* titanium vanadium oxide Ti2VO4 in Fdd2: r2SCAN+U (remark: without LO-TO splitting) highest optical phonon frequency at Γ 620 1/cm
* Y-Fe-Ni compound Y2FeNi9 in Cmmm: DFT-r2SCAN incompressibility 160 GPa
* Ru-In compound RuIn3 in P42/mnm, germanium dopant on an indium site (GeIn), 4c site at fractional coordinates (0, 0.5, 0), growth optimized for forming this defect: r2SCAN with HSE06 band edges (remark: further charges may be stable) defect formation energy with EF halfway between the VBM and CBM 0.18 eV
* Ba5Ga6F2 in P-3c1: DFT-r2SCAN Vzz(Ga) -4.81 ×10²¹ V/m², electric field gradient asymmetry η at the gallium nucleus 0.18, Ga quadrupolar coupling magnitude 19.9 MHz, highest pure quadrupole resonance frequency of gallium 10.0 MHz, Vzz(F) 0.51 ×10²¹ V/m², electric field gradient asymmetry η at the fluorine nucleus 0.00